When Sc2Ir5SiB2 [P4/mbm, #127] is calculated with r2SCAN with spin–orbit coupling (remark: The undoped crystal's own electrons and holes change the coefficient by 10 μV/K or more up to 10²¹ per cm³ at 300 K, up to 10²¹ at 600 K and up to 10²¹ at 900 K, and the second set's often at heavier doping and lower temperature too. Those values, of which some even have their sign reversed, hang on the overlap, and on giving electrons and holes the same relaxation time. r2SCAN can close a real gap. HSE06 gives these bands no gap), the intrinsic Seebeck coefficient at 300 K is -20 uV/K, the intrinsic Seebeck coefficient at 600 K is -38 uV/K and the intrinsic Seebeck coefficient at 900 K is -53 uV/K.

When sodium copper titanium sulfide (NaCuTiS3) [Pnma, #62] is calculated with HSE06 with spin–orbit coupling, the S_a (undoped, 600 K) is -722 uV/K, the Seebeck coefficient along b at zero doping and T = 600 K is 122 uV/K, the Seebeck coefficient along b at zero doping and T = 900 K is 69 uV/K, the intrinsic Seebeck coefficient along the c axis at 600 K is 719 uV/K and the intrinsic Seebeck coefficient along the c axis at 900 K is 522 uV/K.

We ran HSE06 with spin–orbit coupling on ordered CdTe0.5S0.5 [R3m, #160] and found that its intrinsic Seebeck coefficient at 300 K is -357 uV/K, its intrinsic Seebeck coefficient at 600 K is -208 uV/K and its intrinsic Seebeck coefficient at 900 K is -160 uV/K.

When lanthanum nickel oxide (La4NiO8) [Cmmm, #65] is calculated with r2SCAN+U with spin–orbit coupling (remark: The undoped crystal's own electrons and holes change the coefficient by 10 μV/K or more up to 10¹⁹ per cm³ at 900 K, and the second set's often at heavier doping and lower temperature too. Those values hang on the gap, and on giving electrons and holes the same relaxation time. HSE06 gives these bands a gap of 2.18 eV), the intrinsic Seebeck coefficient at 600 K is -31 uV/K and the intrinsic Seebeck coefficient at 900 K is 47 uV/K.

We ran HSE06 with spin–orbit coupling on tetragonal CsAuBr3 perovskite [I4/mmm, #139] and found that its S_a (undoped, 600 K) is -24 uV/K, its S_a (undoped, 900 K) is -15 uV/K, its intrinsic Seebeck coefficient along the c axis at 600 K is 770 uV/K and its intrinsic Seebeck coefficient along the c axis at 900 K is 565 uV/K.

When NbS3-I is calculated with r2SCAN with spin–orbit coupling (remark: The undoped crystal's own electrons and holes change the coefficient by 10 μV/K or more up to 10¹⁹ per cm³ at 600 K and up to 10²⁰ at 900 K, and the second set's often at heavier doping and lower temperature too. Those values, of which some even have their sign reversed, hang on the gap, and on giving electrons and holes the same relaxation time. r2SCAN usually makes a gap too narrow. HSE06 gives these bands a gap of 1.09 eV), the undoped thermopower at 300 K with ∇T along the direction of best electrical conduction is -830 uV/K, the undoped thermopower at 600 K with ∇T along the direction of best electrical conduction is -496 uV/K, the undoped thermopower at 900 K with ∇T along the direction of best electrical conduction is -392 uV/K, the intrinsic Seebeck coefficient along the second most conductive axis at 300 K is -253 uV/K, the intrinsic Seebeck coefficient along the second most conductive axis at 600 K is -162 uV/K and the intrinsic Seebeck coefficient along the second most conductive axis at 900 K is -108 uV/K.

When anti-K2NiF4-type Ba4Bi2O is calculated with HSE06 with spin–orbit coupling, the intrinsic Seebeck coefficient at 300 K is 77 uV/K, the intrinsic Seebeck coefficient at 600 K is 36 uV/K and the intrinsic Seebeck coefficient at 900 K is 12 uV/K.

When Ga2GeS [I-42d, #122] is calculated with HSE06 with spin–orbit coupling, the intrinsic Seebeck coefficient at 900 K is -646 uV/K.

When barium bismuth oxide (Ba2Bi2O5) [P4/mmm, #123] is calculated with HSE06 with spin–orbit coupling, the S_a (undoped, 300 K) is 6 uV/K, the S_a (undoped, 600 K) is 14 uV/K, the S_a (undoped, 900 K) is 18 uV/K, the intrinsic Seebeck coefficient along the c axis at 300 K is -111 uV/K, the intrinsic Seebeck coefficient along the c axis at 600 K is -167 uV/K and the intrinsic Seebeck coefficient along the c axis at 900 K is -196 uV/K.

When CaSn5Se6 [C2/m] is calculated with HSE06 with spin–orbit coupling, the intrinsic Seebeck coefficient at 300 K is 19 uV/K, the intrinsic Seebeck coefficient at 600 K is 15 uV/K and the intrinsic Seebeck coefficient at 900 K is 10 uV/K.

When CaAuBi [F-43m] is calculated with HSE06 with spin–orbit coupling, the intrinsic Seebeck coefficient at 300 K is -41 uV/K, the intrinsic Seebeck coefficient at 600 K is -65 uV/K and the intrinsic Seebeck coefficient at 900 K is -77 uV/K.

When Ba5BiSbO2 [P4/mmm, #123] is calculated with r2SCAN with spin–orbit coupling (remark: The undoped crystal's own electrons and holes change the coefficient by 10 μV/K or more up to 10¹⁸ per cm³ at 600 K and up to 10¹⁹ at 900 K, and the second set's often at heavier doping and lower temperature too. Those values, of which some even have their sign reversed, hang on the gap, and on giving electrons and holes the same relaxation time. r2SCAN usually makes a gap too narrow. HSE06 gives these bands a gap of 0.52 eV), the S_a (undoped, 300 K) is 276 uV/K, the S_a (undoped, 600 K) is 144 uV/K, the S_a (undoped, 900 K) is 72 uV/K, the intrinsic Seebeck coefficient along the c axis at 300 K is -415 uV/K, the intrinsic Seebeck coefficient along the c axis at 600 K is -212 uV/K and the intrinsic Seebeck coefficient along the c axis at 900 K is -159 uV/K.

We ran HSE06 with spin–orbit coupling on In2SiS3 [P-1, #2] and found that its undoped thermopower at 600 K with ∇T along the direction of best electrical conduction is -282 uV/K, its undoped thermopower at 900 K with ∇T along the direction of best electrical conduction is -186 uV/K, its intrinsic Seebeck coefficient along the second most conductive axis at 600 K is 402 uV/K, its intrinsic Seebeck coefficient along the second most conductive axis at 900 K is 308 uV/K, its undoped Seebeck coefficient along the third-best conducting direction at 600 K is 228 uV/K and its undoped Seebeck coefficient along the third-best conducting direction at 900 K is 170 uV/K.

We ran HSE06 with spin–orbit coupling on Sb2Se2S [R-3m, #166] and found that its intrinsic Seebeck coefficient at 300 K is -55 uV/K and its intrinsic Seebeck coefficient at 600 K is -29 uV/K.

When Ge3TeSe2 [P21/m] is calculated with r2SCAN with spin–orbit coupling (remark: The undoped crystal's own electrons and holes change the coefficient by 10 μV/K or more up to 10¹⁸ per cm³ at 300 K, up to 10¹⁹ at 600 K and up to 10²⁰ at 900 K, and the second set's often at heavier doping and lower temperature too. Those values, of which some even have their sign reversed, hang on the gap, and on giving electrons and holes the same relaxation time. r2SCAN usually makes a gap too narrow. HSE06 gives these bands a gap of 0.42 eV), the undoped thermopower at 300 K with ∇T along the direction of best electrical conduction is -291 uV/K, the undoped thermopower at 600 K with ∇T along the direction of best electrical conduction is -147 uV/K, the undoped thermopower at 900 K with ∇T along the direction of best electrical conduction is -86 uV/K, the intrinsic Seebeck coefficient along the second most conductive axis at 300 K is -80 uV/K and the intrinsic Seebeck coefficient along the second most conductive axis at 600 K is -80 uV/K.

We ran r2SCAN with spin–orbit coupling on bismuth indium sulfide (Bi3InS6) [R3m, #160] (remark: The undoped crystal's own electrons and holes change the coefficient by 10 μV/K or more up to 10¹⁸ per cm³ at 600 K and up to 10¹⁹ at 900 K, and the second set's often at heavier doping and lower temperature too. Those values, of which some even have their sign reversed, hang on the gap, and on giving electrons and holes the same relaxation time. r2SCAN usually makes a gap too narrow. HSE06 gives these bands a gap of 0.81 eV) and found that its intrinsic Seebeck coefficient at 300 K is -472 uV/K and its intrinsic Seebeck coefficient at 600 K is -304 uV/K.